## Na3AcSb2Se6 [No. 12]
r2SCAN+rVV10 results
volume of the unit cell (24 atoms): 646.8 Å³

## Y4AsSe3 [I4/mmm]
r2SCAN+rVV10 results
volume of the unit cell (16 atoms): 381.6 Å³

## Fe2Pd3Pt2Ni [No. 25]
MACE-MPA-0 (machine-learned potential) results
volume of the unit cell (8 atoms): 113.9 Å³

## CdHgTe2 [No. 160]
Stillinger-Weber (force field) results
volume of the unit cell (hexagonal axes): 406.1 Å³
number of formula units Z: 3
volume per atom: 33.84 Å³

## AuBiO2 [No. 11]
MACE-MPA-0 (machine-learned potential) results
volume of the unit cell: 145.8 Å³
number of formula units Z: 2

## barringerite (Fe2P)
r2SCAN0 results
volume of the unit cell (Z = 3): 117.6 Å³
volume per atom: 13.07 Å³

## Rh2Cu [No. 140]
MACE-MPA-0 (machine-learned potential) results
volume of the unit cell (Z = 4): 164.9 Å³
volume per atom: 13.74 Å³

## TbZnAsO [No. 129]
DFT (r2SCAN) results
volume of the unit cell: 138.1 Å³
number of atoms in the cell: 8
volume per atom: 17.26 Å³